Computed values

* BiGaAu<sub>2</sub> in Pmmn: r²SCAN energy above the convex hull 26 meV per atom, cohesive energy 3.09 eV/atom, density of states at the Fermi level 0.36 per eV per atom, unrenormalised electronic heat capacity coefficient 3.36 mJ/(mol K²), theoretical density 12.56 g/cm^3, heat of formation with spin-orbit effects included -0.094 eV/atom
* Y<sub>2</sub>SiO<sub>7</sub>C in P-1: r²SCAN vibrational contribution to the entropy at 50 K 8 J/(mol K), vibrational contribution to the entropy at 100 K 37 J/(mol K), vibrational contribution to the entropy at 200 K 110 J/(mol K), vibrational contribution to the entropy at 298 K 174 J/(mol K), vibrational contribution to the entropy at 600 K 321 J/(mol K), vibrational contribution to the entropy at 1000 K 448 J/(mol K)
* NiCo<sub>4</sub>(100) in C2/m, d<sub>slab</sub> = 3.5 Å: PBEsol+DMFT linear specific heat coefficient γ 219.10 mJ/(mol K²)
* Au<sub>2</sub>Ag<sub>3</sub>La<sub>4</sub> in P-3m1: r²SCAN energy above the convex hull 69 meV per atom, cohesive energy 3.95 eV/atom, density of states at the Fermi level 0.71 per eV per atom, unrenormalised electronic heat capacity coefficient 15.12 mJ/(mol K²), theoretical density 9.09 g/cm^3, heat of formation with spin-orbit effects included -0.503 eV/atom
* Co<sub>2</sub>VTi<sub>3</sub> in P4/mmm: r²SCAN energy above the convex hull 34 meV per atom, cohesive energy 4.94 eV/atom, density of states at the Fermi level 0.90 per eV per atom, unrenormalised electronic heat capacity coefficient 12.72 mJ/(mol K²), theoretical density 6.18 g/cm^3
* Pd<sub>2</sub>Ca<sub>3</sub>Ba<sub>2</sub> in C2/m: r²SCAN energy above the convex hull 48 meV per atom, cohesive energy 3.05 eV/atom, density of states at the Fermi level 0.54 per eV per atom, unrenormalised electronic heat capacity coefficient 8.89 mJ/(mol K²), theoretical density 4.09 g/cm^3
* Ni<sub>3</sub>S<sub>2</sub> in R32: r²SCAN vibrational contribution to the entropy at 50 K 6.0 J/(mol K), vibrational contribution to the entropy at 100 K 29.0 J/(mol K), vibrational contribution to the entropy at 200 K 82.5 J/(mol K), vibrational contribution to the entropy at 298 K 124.0 J/(mol K), vibrational contribution to the entropy at 600 K 205.5 J/(mol K), vibrational contribution to the entropy at 1000 K 268.0 J/(mol K) [experiment: standard entropy = 133.9 J/(mol K) (298 K)]
* Fe<sub>6</sub>Mn<sub>6</sub>GeSi<sub>3</sub> in R-3m: r²SCAN energy above the convex hull 87 meV per atom, cohesive energy 4.23 eV/atom, density of states at the Fermi level 0.44 per eV per atom, unrenormalised electronic heat capacity coefficient 16.5 mJ/(mol K²), theoretical density 7.53 g/cm^3
* Rb2LiVCl6 in C2/m: r2SCAN+U heat capacity C<sub>v</sub> at 50 K 100 J/(mol K), heat capacity C<sub>v</sub> at 100 K 170 J/(mol K), heat capacity C<sub>v</sub> at 200 K 221 J/(mol K), heat capacity C<sub>v</sub> at 298 K 236 J/(mol K), heat capacity C<sub>v</sub> at 600 K 246 J/(mol K), heat capacity C<sub>v</sub> at 1000 K 248 J/(mol K)
* ZnCr<sub>2</sub>C in R-3m: PBEsol+DMFT linear specific heat coefficient γ 12.492 mJ/(mol K²)
* ZnSc2GeO6 in R3: r²SCAN heat capacity C<sub>v</sub> at 50 K 21 J/(mol K), heat capacity C<sub>v</sub> at 100 K 66 J/(mol K), heat capacity C<sub>v</sub> at 200 K 145 J/(mol K), heat capacity C<sub>v</sub> at 298 K 188 J/(mol K), heat capacity C<sub>v</sub> at 600 K 231 J/(mol K), heat capacity C<sub>v</sub> at 1000 K 242 J/(mol K)
* Ir<sub>2</sub>NiY<sub>2</sub> in C2/c: r²SCAN energy above the convex hull 86 meV per atom, cohesive energy 6.09 eV/atom, density of states at the Fermi level 0.68 per eV per atom, unrenormalised electronic heat capacity coefficient 8.05 mJ/(mol K²), theoretical density 10.76 g/cm^3, heat of formation with spin-orbit effects included -0.665 eV/atom
* InScS<sub>3</sub> in I4<sub>1</sub>/amd: r2SCAN+rVV10, harmonic, at constant volume C<sub>V</sub>(298 K) from r2SCAN harmonic phonons 113.0 J/(mol K)
* ScPdGa in P-62m: r²SCAN energy above the convex hull 0.0 meV per atom, cohesive energy 4.55 eV/atom, density of states at the Fermi level 0.67 per eV per atom, unrenormalised electronic heat capacity coefficient 4.74 mJ/(mol K²), theoretical density 7.13 g/cm^3
* Hf4NbWSe6Te6 in P1: PBEsol+DMFT linear specific heat coefficient γ 18.04 mJ/(mol K²)
* Ga<sub>4</sub>Au<sub>2</sub>Y<sub>3</sub> in C2/m: r²SCAN energy above the convex hull 24 meV per atom, cohesive energy 4.24 eV/atom, density of states at the Fermi level 0.32 per eV per atom, unrenormalised electronic heat capacity coefficient 6.75 mJ/(mol K²), theoretical density 8.39 g/cm^3, heat of formation with spin-orbit effects included -0.866 eV/atom
* MoK<sub>2</sub>Br<sub>6</sub> in R-3: PBEsol+DMFT linear specific heat coefficient γ 109.35 mJ/(mol K²)
* amorphous Si<sub>0.77</sub>Zr<sub>0.15</sub>B<sub>0.08</sub>O<sub>0.692</sub>N<sub>0.845</sub>: r2SCAN+rVV10 (remark: a learned potential made the glass) vibrational entropy at 300 K 1.49 k_B per atom, energy of zero-point motion 104 meV per atom
* NbSnSSe3 in P3m1: PBEsol+DMFT linear specific heat coefficient γ 9.486 mJ/(mol K²)
* PuPdOTe<sub>2</sub> in P4/nmm: r²SCAN energy above the convex hull 3 meV per atom, cohesive energy 4.57 eV/atom, density of states at the Fermi level 0.94 per eV per atom, unrenormalised electronic heat capacity coefficient 11.00 mJ/(mol K²), theoretical density 9.30 g/cm^3, heat of formation with spin-orbit effects included -1.629 eV/atom
* Ti<sub>2</sub>N in Pnnm, keeping the Zr<sub>2</sub>N lattice: PBEsol+DMFT linear specific heat coefficient γ 6.561 mJ/(mol K²)
* VHfSi in P4/nmm: PBEsol+DMFT (remark: doubtful: differences from other cells or methods may come from unequal k-meshes, smearings or other settings) linear specific heat coefficient γ 3.399 mJ/(mol K²)
* Ce<sub>4</sub>CBr<sub>2</sub>Cl<sub>3</sub> in C2/m: r2SCAN+U energy above the convex hull 0.0 meV per atom, density of states at the Fermi level 0.26 per eV per atom, unrenormalised electronic heat capacity coefficient 6.2 mJ/(mol K²), theoretical density 4.94 g/cm^3
* K<sub>5</sub>As<sub>4</sub> in C2/m: r2SCAN+rVV10 energy above the convex hull 0.0 meV per atom, cohesive energy 2.46 eV/atom, density of states at the Fermi level 0.20 per eV per atom, unrenormalised electronic heat capacity coefficient 4.23 mJ/(mol K²), theoretical density 2.91 g/cm^3